DFT results

Compound  Space group  System  Functional  Smaller of the magnetic-ion shares of the valence and conduction band edge states in DMFT, taken as 0 when no gap exists or a wide band sets it [%]
V$_2$FeC$_2$  I4/mmm  double counting: fixed, bands: pbesol, kelvin: 600  PBEsol+DMFT at 600 K with a fixed double counting  0.00
TiNb$_5$C$_4$  R$\bar{3}$m  double counting: fixed, bands: r2scan, kelvin: 600  r2SCAN+DMFT at 600 K with a fixed double counting  0.00
LiFeRh$_4$Al$_6$  P$\bar{3}$m1  double counting: fixed, bands: pbesol, kelvin: 600  PBEsol+DMFT at 600 K with a fixed double counting  0.00
Mn$_2$FeB$_2$  Cmmm  double counting: fixed, bands: r2scan, kelvin: 600  r2SCAN+DMFT at 600 K with a fixed double counting  0.00
LiBa$_2$ZnFeN$_3$  Cc  -  PBEsol+DMFT at 600 K  31
orthorhombic CaVO3  Pnma  double counting: following, kelvin: 600  PBEsol+DMFT at 600 K  0.00
β-Ti$_2$Se  -  -  PBEsol+DMFT at 600 K with a fixed double counting  0.00
Ta$_4$Co$_8$CuAl$_3$  Pm$\bar{3}$m  -  PBEsol+DMFT at 600 K with a fixed double counting  0.00
Be$_2$V(PO$_4$)$_2$  P$\bar{3}$c1  double counting: following, bands: r2scan, kelvin: 600  r2SCAN+DMFT at 600 K  88
CoTa$_2$O$_7$  I$\bar{4}$m2  j: 1.1, double counting: following, bands: r2scan, kelvin: 600  r2SCAN+DMFT at 600 K with J = 1.1 eV  0.00
NiPd$_5$Hg$_4$  P4/mmm  double counting: fixed, bands: r2scan, kelvin: 600  r2SCAN+DMFT at 600 K with a fixed double counting  0.00
Lu$_2$VMnC$_3$  Cm  double counting: fixed, bands: r2scan, kelvin: 600  r2SCAN+DMFT at 600 K with a fixed double counting  0.00
Sr7Tc9O27  P-31m  double counting: following, bands: pbesol, kelvin: 600  PBEsol+DMFT at 600 K  0.00
Y2Fe2GaGe2Si  P1  double counting: fixed, bands: r2scan, kelvin: 600  r2SCAN+DMFT at 600 K with a fixed double counting  0.00
Ni$_2$Pd$_5$Sn  P4/mmm  double counting: fixed, bands: r2scan, kelvin: 600  r2SCAN+DMFT at 600 K with a fixed double counting  0.00
CoMo2S4  C2/m  double counting: fixed, kelvin: 600  PBEsol+DMFT at 600 K with a fixed double counting  0.00